First-principles data

lithium iron cobalt arsenide Li₄Fe₃CoAs₄ (space group P-42m, no. 111) / r²SCAN / volume 15 Å³ per atom
Ag-Au-Sn compound Ag₂AuSn₂ (space group P-1, no. 2) / r²SCAN / elastic constant (C11) 74.4 GPa / elastic constant (C12) 44.1 GPa / elastic constant (C13) 62.4 GPa / elastic constant (C22) 111 GPa / elastic constant (C23) 57.7 GPa / elastic constant (C33) 115 GPa
PuH₂S₃O₁₂ (space group P-1, no. 2) / r2SCAN+U / mean Bader charge (Pu) 2.81 e / mean Bader charge (H) 0.67 e / mean Bader charge (S) 4.12 e / mean Bader charge (O) -1.38 e
chromium niobate (space group C2/m, no. 12) / r2SCAN+U / elastic constant (C46) -4.7 GPa